Computed values

Sn3S5Te in P31m | rVV10 | volume of the unit cell (9 atoms) 228.9 Å³
tetragonal ZnSc2ZrN4 in I-4 | r2SCAN0+SOC | volume of the unit cell 223.9 Å³ | number of formula units Z 2